Simulation summary

r²SCAN gives BaCa2Pt7B2 (R-3m) a real part of the dielectric function at 633 nm of -6.4 and an ε2 at 633 nm of 16.